* Ba2Mg4Ge3Bi (space group P-4m2): r2SCAN meta-GGA volume 26.4 Å³/atom
* C10H16N2O4 (space group P21/c): r²SCAN+rVV10 volume 8.7 Å³/atom